Compound  Space group  System  Theory  Remark  Result
ZnO  -  O-site N (N_{O})  PBE0  the host may rearrange around N_O(+3)  metastable transition level above valence band (+3/+2) 1.16 eV
α-quartz GeO2  No. 152  Ge-site Si adjacent to a Ge vacancy defect (Si_{Ge}–Vac_{Ge})  HSE  the host may rearrange around Si_Ge–v_Ge(-2); Si_Ge–v_Ge can rearrange into a lower defect  metastable transition level above valence band (-1/-2) 3.62 eV; metastable transition level below conduction band (-1/-2) 1.85 eV; metastable transition level above valence band (-2/-3) 5.12 eV; metastable transition level below conduction band (-2/-3) 0.35 eV
cubic Y2O3  No. 206  Y-site Ca adjacent to an Y vacancy defect (Ca_{Y}–Vac_{Y})  HSE  the host may rearrange around Ca_Y–v_Y(-1)  metastable transition level above valence band (-1/-2) 2.27 eV; metastable transition level below conduction band (-1/-2) 3.39 eV
InGaZnO4  No. 10  Zn-site Mg adjacent to a Ga vacancy defect (Mg_{Zn}–Vac_{Ga}), ordered alloy structure  PBE0  -  metastable transition level above valence band (-2/-3) 2.03 eV